According to HSE06, a Rb_Ba center in Ba2O6RuSc (Fm-3m) (1 out of 6) (remark: not the ground state) has a substitution energy of 5.19 eV. At the r2SCAN level, MnNi3Zr2 (P63/mmc) shows a logarithmic volume derivative of the magnetic moment of 1.27 and a K of 152 GPa. According to r2SCAN, BaGa2O4 (Cmc21) has a static relative permittivity of 10.7. At the r2SCAN level, Sc5TeZn2 (I4/mcm) shows an average volume per atom of 21.2 Å³ per atom. At the r2SCAN+U level, RbCe(SO4)2·H2O (P21/c) shows a stiffness matrix element C11 of 79.0 GPa, a stiffness matrix element C12 of 26.6 GPa, a stiffness matrix element C13 of 31.8 GPa, a stiffness matrix element C22 of 35.9 GPa, a stiffness matrix element C23 of 18.0 GPa and a stiffness matrix element C33 of 76.1 GPa. According to r2SCAN+U, CoO6PbY2 (P21/c) has a magnetic moment per atom of 0.00 μB/atom. At the r2SCAN+rVV10, for the best-conducting or the mean polarisation level, N8ScZr7 (P-6m2) (remark: above a zero of ε1 at 2.47 eV that is too damped to count) shows a ħω_p of the lowest plasmon (most conductive polarisation or polarisation average) of 13.99 eV. At the r2SCAN+rVV10 level, AsIn3P2 (Cc) shows a vibrational free energy at 50 K of 34 meV/atom, a vibrational free energy at 100 K of 29 meV/atom, a vibrational free energy at 200 K of 9 meV/atom, a vibrational free energy at 298 K of -21 meV/atom, a vibrational free energy at 600 K of -156 meV/atom and a vibrational free energy at 1000 K of -393 meV/atom. According to r2SCAN, FeMnTi (Imma) has a local magnetic moment on Ti of -1.11 μB, a local magnetic moment on Mn of 2.60 μB and a local magnetic moment on Fe of 2.15 μB. At the r2SCAN level, Ge4Mn6ScSn2 (P6/mmm) shows a Mn quadrupolar coupling constant C_Q (absolute value) of 43.2 MHz, a highest ν_NQR(Mn) of 12.4 MHz, an electric field gradient (EFG) V_zz at tin nuclei of -23.4 ×10²¹ V/m² and a η of the EFG at Sn of 0.00. According to r2SCAN, Al4Co5Mg (P4/mmm) has a Co 3d electron count per atom (filled states) of 8.1, an E_F-referenced center of mass of the occupied Co 3d partial DOS of -1.67 eV, an Al 3p electron count per atom (filled states) of 2.4 and an E_F-referenced center of mass of the occupied Al 3p partial DOS of -4.14 eV. At the r2SCAN+rVV10 level, CdCl6LaRb (P-31c) shows a Cl quadrupolar coupling constant C_Q (absolute value) of 10.1 MHz and a highest ν_NQR(Cl) of 5.51 MHz. According to r2SCAN+rVV10, the tetragonal AlInAs2(112) [zincblende (110)]/cubic Sc2O3(110) interface has a work of separation of 0.770 J/m2, a smallest cross-interface atomic separation of 1.75 Å and a potential step due to the interface dipole of 1.84 eV. At the r2SCAN level, Ge2LiPdTh (I-4m2) shows a mean Bader charge on lithium atoms of 0.84 e, a mean Bader charge on thorium atoms of 1.75 e, a mean Bader charge on palladium atoms of -0.87 e and a mean Bader charge on germanium atoms of -0.86 e. According to r2SCAN, Co2CrTe6 (R3) has a Co 3d electron count per atom (filled states) of 8.0, an E_F-referenced center of mass of the occupied Co 3d partial DOS of -1.71 eV, a Cr 3d electron count per atom (filled states) of 5.0, an E_F-referenced center of mass of the occupied Cr 3d partial DOS of -2.17 eV, a Te 5s electron count per atom (filled states) of 1.9 and an E_F-referenced center of mass of the occupied Te 5s partial DOS of -11.46 eV. According to r2SCAN, YAuZnGa2 (I-4m2) has a Fermi-level DOS including spin-orbit effects of 0.33 per eV per atom. At the SOGGA level, Cu substituting for Ni in W2RuNi (P4/mmm) (1 in 8) shows a substitution energy of 0.73 eV. At the r2SCAN level, AgSr2 (Pnma) shows a mean Bader charge on strontium atoms of 1.06 e and a mean Bader charge on silver atoms of -2.13 e. At the r2SCAN level, BCMo2 (Cmcm) shows a formation energy from the elements of -0.28 eV per atom. At the r2SCAN level, the (110) surface of Zr2NbIn (P4/mmm) (9.9 Å film) shows an average nearest-neighbor distance of 2.923 Å, a vertical distance between the film's topmost and bottommost nuclei of 7.797 Å and a minimum interatomic distance of 2.822 Å. At the HISS level, the NiSiTi (10-10) surface (P-62m) (10.5 Å slab) shows a theoretical energy gap of 0.00 eV. According to r2SCAN with HSE06 band edges, a Dy_i center in Dy2S4Zn (Pnma) (remark: further charges may be stable) has a ZPL for capture of a valence-band hole (initial charge state +2) of 2.12 eV, a Franck–Condon relaxation energy on hole trapping by the +2 charge state of 0.40 eV, a mean energy of the phonons coupled to hole capture by a centre of charge +2 of 28 meV, a lower bound on the Huang–Rhys factor S for hole capture in charge state +2 of 14.1, a classical NMP hole-capture barrier (initial charge state +2) of 1.84 eV and an emission maximum assuming radiative hole capture by a center of charge +2 of 1.72 eV. According to r2SCAN, PdS4Zr2 (Fd-3m) has a wavelength of the reflectance dip of 480 nm and a reflectance at the dip minimum of 35 %. At the r2SCAN level, MoN2 (P-6m2) shows a position of the strongest Raman peak of 1085 cm^-1, a percentage contribution of the strongest mode to the total integrated Raman intensity of 86, an absolute Raman scattering efficiency of the strongest line of 18000 ×10⁻⁹ per cm per sr, a summed Raman efficiency ΣS_i (all peaks) of 21000 ×10⁻⁹ per cm per sr and an average ion-clamped dielectric constant of 14.88.